Al2ZrTe4Br2 (space group P-3m1), element: Te by r²SCAN, with a core hole -> site-averaged tellurium 3d5/2 XPS binding energy calculated with a core hole 573.13 eV, maximum Te 3d5/2 BE difference between sites 1.73 eV